First-principles data

Formula, Symmetry, Functional, Theoretical smallest direct gap [eV]
sodium technetium fluoride Na2TcF7, C2/c, r2SCAN meta-GGA, 2.30